rutile F2Ni
functional: SevenNet-l3i5 (machine-learned potential)
volume of the conventional unit cell: 68.96 Å³
number of atoms in the cell: 6
volume per atom: 11.49 Å³

orthorhombic ordered Ta0.25Nb0.75Bi (space group Pmm2)
functional: DFT (PBE)
cell volume (8 atoms): 186.1 Å³
volume per atom: 23.26 Å³

triclinic In2MoRuSe6 (space group P1)
functional: r2SCAN+rVV10
volume of the unit cell: 1461 Å³
number of atoms in the cell: 60

orthorhombic Ga2SrZn (space group Cmcm)
functional: MACE-MPA-0 (machine-learned potential)
unit-cell volume: 346.8 Å³
number of atoms in the cell: 16
volume per atom: 21.68 Å³

orthorhombic CdCuO4V (space group Cmcm)
functional: r2SCANh
cell volume: 348.3 Å³
number of formula units Z: 4

rhombohedral AuBi6Pt (space group R-3)
functional: r2SCAN+rVV10
cell volume V (hexagonal axes): 674.2 Å³
number of atoms in the cell: 24

orthorhombic NiSbZr2 (space group Amm2)
functional: OFR2
unit cell volume: 155.5 Å³
number of formula units Z: 2

tetragonal Ag16Al8B7S32Tl (space group I-4)
functional: B3LYP
volume of the conventional unit cell: 2578 Å³
number of atoms in the cell: 128

rhombohedral Au4CsRb3 (space group R-3m)
functional: r2SCAN meta-GGA
unit cell volume (hexagonal axes): 854.6 Å³
number of formula units Z: 3
volume per atom: 35.61 Å³

trigonal Cu3O2Rb (space group P-3m1)
functional: r2SCAN meta-GGA
cell volume: 116.7 Å³
number of formula units Z: 1
volume per atom: 19.45 Å³

Ti2SSe2Te (space group P3m1)
functional: r2SCAN+D3(BJ)
conventional cell volume (6 atoms): 134.8 Å³
volume per atom: 22.47 Å³

hexagonal NiSiZr (space group P-62m)
functional: PET-OMat-S (machine-learned potential)
cell volume V (9 atoms): 135.6 Å³

monoclinic Ca4Cl5F3 (space group Pm)
functional: WC
unit cell volume: 224.0 Å³
number of formula units Z: 1
volume per atom: 18.66 Å³

tetragonal H2PdRb2 (space group I4/mmm)
functional: r2SCAN+rVV10+SOC
unit cell volume (Z = 2): 228.3 Å³

orthorhombic HgMg2Te4Zn (space group Amm2)
functional: HSE06 hybrid DFT
conventional cell volume: 1051 Å³
number of atoms in the cell: 32

trigonal C2K2Pt (space group P-3m1)
functional: MACE-MPA-0 (machine-learned potential)
cell volume V: 121.8 Å³
number of formula units Z: 1

tetragonal AsIn2LiS2 (space group I-4m2)
functional: mBEEF
cell volume: 295.9 Å³
number of formula units Z: 2
volume per atom: 24.66 Å³

tetragonal AlIr3V2 (space group P4/mmm)
functional: r2SCAN meta-GGA
cell volume (6 atoms): 81.59 Å³

NbNi2 (space group Immm)
functional: WC
unit cell volume (6 atoms): 76.13 Å³

orthorhombic ordered In0.25Ga0.75S (space group Pnma)
functional: r2SCAN+rVV10
cell volume (32 atoms): 721.3 Å³
volume per atom: 22.54 Å³

VPd9Bi2 (space group P4/mmm)
functional: r2SCAN meta-GGA
unit cell volume: 196.4 Å³
number of formula units Z: 1
volume per atom: 16.37 Å³

B2 CoFe (space group Pm-3m)
functional: DFT (PBE)
unit-cell volume: 23.02 Å³
number of formula units Z: 1

monoclinic AuKP2 (space group Cm)
functional: MACE-MPA-0 (machine-learned potential)
unit cell volume: 216.7 Å³
number of atoms in the cell: 8
volume per atom: 27.09 Å³

rhombohedral C7Hf6Ta (space group R-3m)
functional: SevenNet-0 (machine-learned potential)
volume of the unit cell (hexagonal axes, 42 atoms): 519.0 Å³
volume per atom: 12.36 Å³